Simulation summary

Calculations on GdOH (#166) (+3% biaxial strain in the (0001) plane, other dimensions held) with DFT-r2SCAN yield a directional harmonic mean hole mass ⟨1/m$_{h}$*⟩⁻¹ of 0.831 m0, a largest on-site spin moment of 6.754 μ_B, an E(ε) − E(0) of 18.96 meV atom⁻¹ and a mean biaxial stress (tension positive) of 7.472 GPa.

With r2SCAN+D3(BJ)-ATM, we obtain for InSiO$_{3}$ (#162) a directional harmonic mean hole mass ⟨1/m$_{h}$*⟩⁻¹ of 1.020 m0 and an ω$_{max}$(Γ) of the simulation cell of 887.4 1/cm.

Calculations on K$_{5}$H$_{4}$F (#12) with DFT-r2SCAN (remark: doubtful) yield a directional harmonic mean hole mass ⟨1/m$_{h}$*⟩⁻¹ of 1.992 m0.

Calculations on tetragonal zircon VBiO$_{4}$ with MS0 yield a directional harmonic mean hole mass ⟨1/m$_{h}$*⟩⁻¹ of 0.765 m0.

Calculations on Ti$_{2}$LaNaO$_{6}$ (#123) (-1% biaxial strain in the (100) plane) with DFT-PBEsol (remark: doubtful) yield a directional harmonic mean hole mass ⟨1/m$_{h}$*⟩⁻¹ of 1.211 m0.

With vdW-DF-C09, we obtain for BaCaHf<sub>2</sub>O<sub>6</sub> (Amm2) (remark: doubtful) a directional harmonic mean hole mass ⟨1/m$_{h}$*⟩⁻¹ of 1.633 m0.

Calculations on AuIn$_{2}$LuO$_{6}$ (#2) with DFT-PBEsol (remark: doubtful) yield a directional harmonic mean hole mass ⟨1/m$_{h}$*⟩⁻¹ of 1.219 m0.

Calculations on Zn$_{2}$HgMgSe$_{2}$S$_{2}$ (#8) with DFT-PBEsol yield a directional harmonic mean hole mass ⟨1/m$_{h}$*⟩⁻¹ of 0.383 m0, a G$_{VRH}$ of 20.90 GPa, a Hill-averaged Young's modulus of 56.17 GPa, an ω$_{max}$(Γ) of the simulation cell of 351.2 1/cm, a formation energy referenced to the Cm phases of MgHgZn$_{2}$Se$_{4}$ and MgHgZn$_{2}$S$_{4}$ of -0.958 meV atom⁻¹ and an isotropic Poisson ratio (VRH) of 0.344.

With DFT (LDA), we obtain for SrAg2S2 (P-3m1) a directional harmonic mean hole mass ⟨1/m$_{h}$*⟩⁻¹ of 0.319 m0, a G$_{VRH}$ of 28.05 GPa, a Hill-averaged Young's modulus of 74.57 GPa, a C11 of 116.6 GPa and a C12 of 54.44 GPa.

Calculations on Al$_{3}$SbO$_{7}$ (#160) with DFT (LDA) yield a directional harmonic mean hole mass ⟨1/m$_{h}$*⟩⁻¹ of 2.467 m0.

Calculations on ZnHg$_{2}$Be$_{2}$S$_{5}$ (#119) with DFT-PBEsol yield a directional harmonic mean hole mass ⟨1/m$_{h}$*⟩⁻¹ of 0.316 m0.

With rev-vdW-DF2, we obtain for PdO$_{2}$F$_{2}$ (#2) (+2.4% biaxial strain in the (100) plane) (remark: doubtful) a directional harmonic mean hole mass ⟨1/m$_{h}$*⟩⁻¹ of 3.147 m0.